Formula; Symmetry; Case; Theory; Result; experiment
KAuCdS2; P2/c; (010) surface, 10.7 Å film; r²SCAN+rVV10; surface electron affinity 2.68 eV; -
YAP (YAlO3); -; (001) face, thickness t = 5.2 Å; r2SCAN; surface electron affinity 1.77 eV; -
Cd2 O4 Sn1(100) surface; C2/m; thickness t = 10.0 Å; r2SCAN; surface electron affinity 5.06 eV; -
In3Al2N2P3; Imm2; (100) surface, 7.5 Å film; r2SCAN; surface electron affinity 4.30 eV; -
Rb2Cu2TiS4; P42/mcm; (101) surface, ending in S over S, from the bulk band edges; r2SCAN; surface electron affinity 2.82 eV; -
O7 Sc3 W1(001) surface; C222_1; outermost layer 2 O, subsurface ScW, from the bulk band edges; r²SCAN+U; surface electron affinity 3.48 eV; -
Ba1 Ca2 Sr1 Te4(10-1) surface; P2/m; outermost layer BaCaTe2, subsurface Te, from the bulk band edges; r²SCAN+rVV10; surface electron affinity 2.59 eV; -
Al1 Ga2 O6 V1(001) surface; C2/c; outermost layer O, subsurface 2 O, from the bulk band edges; HSE06; surface electron affinity 3.47 eV; -
Ca3 Ir1 O6(11-20) surface; R-3; outermost layer half a plane of O, subsurface 2 Ca, 2 O and Ca, from the bulk band edges; r2SCAN; surface electron affinity 3.42 eV; -
Sr2CuInO3S; P4/nmm; (101) surface, ending in O over In, from the bulk band edges; r2SCAN; surface electron affinity 2.43 eV; -
B2 Co2 O5(10-1) surface; P-1; outermost layer O, subsurface CoB, from the bulk band edges; HSE06; surface electron affinity 2.05 eV; -
Ag1 In1 Se4 Si1(001) surface; I-4; outermost layer half a plane of In, subsurface 2 Se, from the bulk band edges; HSE06; surface electron affinity 4.43 eV; -
Au1 Bi1 Cl6(1-11) surface; P-1; outermost layer Cl, subsurface half a plane of Au and 3 Cl, from the bulk band edges; HSE06; surface electron affinity 5.93 eV; -
rocksalt MgS(210) surface; Fm-3m; outermost layer half a plane of MgS, subsurface MgS, from the bulk band edges; HSE06; surface electron affinity 2.26 eV; -
O5 Ta2(100) surface; Pbam; outermost layer O, subsurface Ta, from the bulk band edges; HSE06; surface electron affinity 3.45 eV; O5 Ta2 (phase not stated): surface electron affinity = 3.3 eV
O12 Y4 Zr3(01-2) surface; P-1; outermost layer 3 O, subsurface O, from the bulk band edges; r2SCAN; surface electron affinity 1.93 eV; -
F1 H1 Sr1(101) surface; P4/nmm; thickness t = 13.3 Å; HSE06; surface electron affinity 1.17 eV; -
Co1 P2(001) surface; P2_1/c; outermost layer P, subsurface P and Co, from the bulk band edges; HSE06; surface electron affinity 4.82 eV; -
K3O(NO2); I4cm; (110) surface, ending in K over K2O2, from the bulk band edges; r2SCAN; surface electron affinity 2.04 eV; -
Bi4 Ge1 Sn1 Te8; -; Sb on the Bi site (SbBi) (site 1 of 2) in a sheet, with 25% antimony; PBEsol; electron affinity 4.30 eV; -
stillwellite-type BaBPO5(21-30) surface; -; outermost layer O (out of BO2), subsurface BaPO2 (out of Ba2BP2O2), O, half a plane of O, BaP, BO (out of BO2), O, 2 O (out of 3 O), O, BO2, BaBPO2 (out of Ba2BP2O2), O, half a plane of O and BaP, from the bulk band edges; r2SCAN; surface electron affinity 0.81 eV; -
Na2Cu(SO4)2·2H2O; P21/c; (010) surface, ending in H over O, from the bulk band edges; r2SCAN; surface electron affinity 4.91 eV; -
cubic RbNiF3(210) surface; -; outermost layer 0.5 F (out of RbF), subsurface NiF1.5 (out of NiF2) and RbF, from the bulk band edges; HSE06; surface electron affinity 2.27 eV; -
Al1 Au1 S2(110) surface; P2/c; thickness t = 12.6 Å; PBEsol; surface electron affinity 5.09 eV; -